At the r2SCAN+rVV10 level, SrBeSi [P63/mmc] shows a volume of the conventional unit cell of 128.7 Å³ and a number of atoms in the cell of 6.
According to optB86b-vdW, rhombohedral Ag1 Te3 [#166] has a volume of the conventional unit cell (hexagonal axes) of 335.4 Å³ and a number of atoms in the cell of 12.
At the r2SCAN level, rhombohedral B1 Ga5 In1 P7 [#160] shows a unit cell volume (hexagonal axes, Z = 3) of 830.7 Å³.
At the PET-OMat-S (machine-learned potential) level, Ta5MoC6 [C2/m] shows a unit-cell volume (24 atoms) of 266.3 Å³.
According to r2SCAN+rVV10, Sr2Pb2TeSe3 [I4/mmm] has a cell volume of 499.2 Å³, a number of formula units Z of 2 and a volume per atom of 31.20 Å³.
According to rVV10, cubic In1 Pd1 [#221] has a volume of the conventional unit cell (2 atoms) of 37.04 Å³.
At the PBEsol level, trigonal Mo1 Nb2 [#164] shows a unit-cell volume (Z = 1) of 49.94 Å³.
At the PET-OMAD-S (machine-learned potential) level, rhombohedral Ag2 Al3 Zn3 [#155] shows a unit cell volume (hexagonal axes, Z = 3) of 373.2 Å³.
According to PBEsol, tetragonal Al1 As1 Hf2 Ni2 [#122] has a unit cell volume (Z = 4) of 394.6 Å³.
At the r2SCAN level, monoclinic Cr1 Hf3 N5 [#12] shows a cell volume (Z = 4) of 403.2 Å³.
At the HSE06 level, tetragonal Li2 Mg1 S4 Si1 [#121] shows a unit cell volume of 318.6 Å³, a number of formula units Z of 2 and a volume per atom of 19.91 Å³.
At the SevenNet-0 (machine-learned potential) level, tetragonal Ag1 Br6 Cs2 Pb1 [#87] shows a volume of the unit cell (Z = 2) of 756.2 Å³.
At the r2SCAN level, tetragonal Bi1 Mn2 Rh2 Sb1 [#115] shows a unit cell volume (Z = 1) of 117.9 Å³.
According to r2SCAN, tetragonal K1 La1 O6 Ti2 [#123] has a unit cell volume of 119.2 Å³, a number of atoms in the cell of 10 and a volume per atom of 11.92 Å³.
At the r2SCAN+rVV10 level, K2CrNp2S6 [C2/m] shows a volume of the unit cell (Z = 2) of 577.1 Å³.
According to r2SCAN+rVV10, triclinic C<sub>10</sub>H<sub>24</sub>CdCl<sub>2</sub>N<sub>4</sub>S<sub>2</sub> [#2] has a unit cell volume of 440.8 Å³, a number of atoms in the cell of 43 and a volume per atom of 10.25 Å³.
According to r2SCAN, hexagonal B3 Ru4 W3 [#186] has a unit cell volume of 238.8 Å³ and a number of atoms in the cell of 20.
According to r2SCAN, CsNaMgPb [Ama2] has a conventional cell volume (Z = 4) of 669.0 Å³.
At the LDA level, Co2AgGe4 [R-3m] shows a unit cell volume (hexagonal axes, Z = 3) of 315.2 Å³.
At the r2SCAN level, cubic Ag1 Cd3 La4 [#229] shows a conventional cell volume of 477.1 Å³ and a number of atoms in the cell of 16.
At the r2SCAN+rVV10 level, rhombohedral Cl8 Eu1 Pb3 [#166] shows a unit cell volume (hexagonal axes) of 1079 Å³ and a number of atoms in the cell of 36.
According to PBE, fcc palladium has a cell volume V (4 atoms) of 61.35 Å³.
At the PBEsol level, tetragonal Ge1 In1 Sc1 Se4 [#119] shows a unit-cell volume of 327.8 Å³ and a number of formula units Z of 2.
According to PBEsol, NaCaTlGe [F-43m] has a unit-cell volume (Z = 4) of 391.0 Å³.
At the r2SCAN level, hexagonal Ir6 Mo1 Ti1 [#187] shows a volume of the unit cell (Z = 1) of 114.6 Å³.
According to PBEsol, tetragonal Bi1 Mn2 Pd12 Sb1 [#139] has a cell volume (Z = 2) of 490.2 Å³.
At the HSE06 level, monoclinic Br2 Ca1 Cd1 O2 Pb1 [#8] shows a volume of the conventional unit cell (Z = 2) of 314.2 Å³.
According to HSE06, orthorhombic Nb1 W3 [#71] has a conventional cell volume (8 atoms) of 129.5 Å³ and a volume per atom of 16.19 Å³.
At the r2SCAN level, monoclinic B37 N35 [#8] shows a unit cell volume (Z = 2) of 1328 Å³.
At the r2SCAN level, monoclinic Al1 Nb8 [#12] shows a volume of the unit cell (Z = 2) of 319.9 Å³.
At the HSE06+D3(BJ) level, monoclinic Au1 Cd1 I3 [#12] shows a volume of the unit cell (20 atoms) of 661.5 Å³ and a volume per atom of 33.08 Å³.
At the r2SCAN+D4 level, WCl6 [Cm] shows a volume of the unit cell of 370.0 Å³ and a number of formula units Z of 2.